## Mg₇Pd₂Zn₂ (C2/m)
r2SCAN results
width of hyperbolic range: 0.00 eV
mean interband ε2 from 800 to 2500 nm: 42

## CPO-27-Cu (C₈H₂Cu₂O₆)
r2SCAN+rVV10 results
gap slope with pressure: 63.1 meV/GPa
theoretical gap slope with log volume: -1.28 eV
theoretical least direct gap slope with log volume: -1.28 eV
log moment slope with log volume: 0.12
hydrostatic bulk modulus: 20.3 GPa

## Fe₃Ir (P2/m)
r2SCAN results
mean Bader charge (Fe): 0.33 e
mean Bader charge (Ir): -0.98 e

## TmBi₂O₄Br (P4/mmm), at 600 K
r2SCAN results
median speed (heat carriers along the worst direction): 1.4 km/s
median lifetime (heat carriers along the worst direction): 16 ps

## C₁₆H₁₂CoN₈ (P1̄)
r2SCAN+rVV10 results
shear modulus: 6.7 GPa
Young's modulus: 18.1 GPa
Poisson ratio: 0.35
density: 1.61 g/cm³
hydrostatic bulk modulus: 12.3 GPa
universal anisotropy index: 9.9

## Cs₂SO₄ (Pnma), Cl incorporated on the O sublattice (Cl_{O}), site 4c at 0.44 0.25 0.59
DD-RSH-CAM results
transition level above valence band (+1/0): 5.40 eV
transition level below conduction band (+1/0): 4.51 eV
transition level above valence band (0/-1): 5.60 eV
transition level below conduction band (0/-1): 4.31 eV

## Ba3ScMo2O9 (Cm)
r2SCAN+U results
mean Bader charge (Ba): 1.58 e
mean Bader charge (Sc): 2.08 e
mean Bader charge (Mo): 2.47 e
mean Bader charge (O): -1.31 e

## SrSn3Se4 (Pm), electrons
r2SCAN + spin-orbit coupling results
remark: The undoped crystal's own electrons and holes change the coefficient by 10 μV/K or more up to 10¹⁸ per cm³ at 900 K, and the second set's often at heavier doping and lower temperature too. Those values hang on the gap, and on giving electrons and holes the same relaxation time. r2SCAN usually makes a gap too narrow. HSE06 gives these bands a gap of 0.83 eV
highest power factor over relaxation time (300 K): 9.5 ×10¹⁰ W/(m K² s)
highest power factor over relaxation time (600 K): 23 ×10¹⁰ W/(m K² s)
highest power factor over relaxation time (900 K): 43 ×10¹⁰ W/(m K² s)